RbCr3O8 (C2/m) by r2SCAN+U -> theoretical electronic band gap 1.92 eV
MnPtO4 (P21/c) by r2SCAN+U shifted to the HSE06 gap -> theoretical excess of the optical onset over the energy gap 0.31 eV, threshold energy for direct absorption of 10 per micrometer 1.96 eV, linear absorption coefficient (direct transitions, 589 nm) 19 per μm, theoretical maximum power conversion efficiency of a 0.5 μm thick solar cell from direct absorption 21.4 %
CuAg12Au3 (P4/mmm) by DFT-r2SCAN -> ΔEf -0.02 eV atom⁻¹
Heusler ScNi2In by DFT-r2SCAN -> interband contribution to ε2 at 0.5 eV 25, interband contribution to ε2 at 0.75 eV 26, interband contribution to ε2 at 1 eV 30, interband contribution to ε2 at 1.25 eV 24, interband contribution to ε2 at 1.5 eV 14, interband contribution to ε2 at 2 eV 14
NiPd4Pt (C2/m) by DFT-r2SCAN -> C44 50.8 GPa, C55 50.5 GPa, C66 84.0 GPa, C15 20.5 GPa, C25 -23.2 GPa, C35 6.0 GPa
Co(BF4)F (C2/c) by r2SCAN+U -> bulk modulus B 24 GPa
Hf3Co8Zn (R3m) by DFT-r2SCAN -> EFG tensor eigenvalue Vzz for Zn -0.18 ×10²¹ V/m², Zn quadrupolar asymmetry parameter ηQ 0.00, unsigned quadrupole coupling constant (QCC) of Zn 0.522 MHz, highest Zn NQR frequency 0.156 MHz
cubic ScNiBi (110) with a tetragonal FeNi (100) overlayer by r2SCAN+rVV10 -> minimum distance across the interface d_min 2.49 angstrom, dipole potential step across the interface 0.58 eV